DFT results

formula	space group	theory	result
Pt7CoSi8	Pm, no. 6	GGA-PBE	unit cell volume 238.1 Å³; number of formula units Z 1
Ti10Si6C	P-31m	r²SCAN	unit cell volume 246.3 Å³; number of formula units Z 1
ZrAl2	Fd-3m	LDA	unit cell volume (Z = 8) 405.8 Å³; volume per atom 16.91 Å³
PtHfTe4	P2/m, no. 10	vdW-DF-cx	unit cell volume 168.5 Å³; number of atoms in the cell 6; volume per atom 28.09 Å³
CdGdCsSe3	Cmcm, no. 63	vdW-DF3-opt2	unit cell volume 748.6 Å³; number of formula units Z 4
rock-salt BaSe	Fm-3m	r²SCAN	unit cell volume 293.4 Å³; number of atoms in the cell 8
Cu3NiLa2	Pmm2, no. 25	LDA	unit cell volume 112.4 Å³; number of formula units Z 1
Zn3Te2Cl2	I213, no. 199	GGA-PBEsol	unit cell volume 707.0 Å³; number of atoms in the cell 28; volume per atom 25.25 Å³
MgBe3O4	I-42m, no. 121	PBE+D3(BJ)	unit cell volume (16 atoms) 127.0 Å³; volume per atom 7.935 Å³
SrAgO2	P4/mmm	r2SCAN+rVV10	unit cell volume (Z = 1) 58.36 Å³
β-TiNaP2O7	-	r2SCAN+U	unit cell volume 532.8 Å³; number of atoms in the cell 44
Cd4MgS2Se3	R3m, no. 160	r²SCAN	unit cell volume (hexagonal axes) 806.8 Å³; number of atoms in the cell 30
BiCuOTe	P4/nmm, no. 129	GGA-PBEsol	unit cell volume (8 atoms) 152.1 Å³
Ti3Sb	I4/mcm, no. 140	GGA-PBE	unit cell volume 587.2 Å³; number of formula units Z 8
Ti3N	P6322, no. 182	r2SCAN+SOC	unit cell volume 110.2 Å³; number of atoms in the cell 8
CdMgS2	P-4m2, no. 115	GGA-PBEsol	unit cell volume 94.45 Å³; number of formula units Z 1